* Y3As2P [Fddd]: r²SCAN E_hull 3 meV per atom, energy of cohesion 5.41 eV atom⁻¹, density of states at the Fermi level 0.07 per eV per atom, unrenormalized Sommerfeld coefficient γ_0 1.02 mJ/(mol K²), density 5.14 g/cm^3
* Ag2GaSnSr [Imm2, no. 44]: r²SCAN E_hull 38 meV per atom, energy of cohesion 3.08 eV atom⁻¹, density of states at the Fermi level 0.49 per eV per atom, unrenormalized Sommerfeld coefficient γ_0 5.80 mJ/(mol K²), density 6.94 g/cm^3, spin-orbit-corrected formation energy per atom -0.351 eV atom⁻¹
* MnPd3Sb [P4/mmm, no. 123]: r²SCAN E_hull 88 meV per atom, energy of cohesion 4.01 eV atom⁻¹, density of states at the Fermi level 0.63 per eV per atom, unrenormalized Sommerfeld coefficient γ_0 7.50 mJ/(mol K²), density 9.90 g/cm^3, spin-orbit-corrected formation energy per atom -0.392 eV atom⁻¹
* Cu3Ni4NbO12 [Im-3]: r2SCAN+U E_hull 180 meV per atom, density of states at the Fermi level 0.20 per eV per atom, unrenormalized Sommerfeld coefficient γ_0 9.4 mJ/(mol K²), density 6.48 g/cm^3
* Ti2V5W5 [P3m1, no. 156]: r²SCAN E_hull 29 meV per atom, energy of cohesion 6.09 eV atom⁻¹, density of states at the Fermi level 0.82 per eV per atom, unrenormalized Sommerfeld coefficient γ_0 23.0 mJ/(mol K²), density 11.74 g/cm^3, spin-orbit-corrected formation energy per atom -0.029 eV atom⁻¹
* AuCuGe2Y [I-4m2, no. 119]: r²SCAN E_hull 50 meV per atom, energy of cohesion 4.35 eV atom⁻¹, density of states at the Fermi level 0.20 per eV per atom, unrenormalized Sommerfeld coefficient γ_0 2.35 mJ/(mol K²), density 9.03 g/cm^3, spin-orbit-corrected formation energy per atom -0.527 eV atom⁻¹
* Sn5Te7 [P-3m1, no. 164]: r2SCAN+rVV10 E_hull 0.0 meV per atom, energy of cohesion 3.15 eV atom⁻¹, density of states at the Fermi level 0.48 per eV per atom, unrenormalized Sommerfeld coefficient γ_0 13.7 mJ/(mol K²), density 6.49 g/cm^3, spin-orbit-corrected formation energy per atom -0.240 eV atom⁻¹
* Ca2Sr3Te6Y [C2/m, no. 12]: r2SCAN+rVV10 E_hull 22 meV per atom, energy of cohesion 4.37 eV atom⁻¹, density of states at the Fermi level 0.23 per eV per atom, unrenormalized Sommerfeld coefficient γ_0 6.4 mJ/(mol K²), density 4.94 g/cm^3, spin-orbit-corrected formation energy per atom -1.895 eV atom⁻¹